| Crystal | Space group | Method | Volume of the conventional unit cell [Å³] | Number of atoms in the cell |
|---|---|---|---|---|
| In2B4N5P | P3m1 | rev-vdW-DF2 | 152.6 | 12 |